First-principles data

Within r²SCAN, Mg2CdAs2 in P3m1 is found to have a magnetic moment of 0.00 μB/formula unit.